First-principles data

Fe$_{2}$YB$_{6}$ (Immm, #71) by r²SCAN -> elastic constant (C44) 195 GPa, elastic constant (C55) 174 GPa, elastic constant (C66) 183 GPa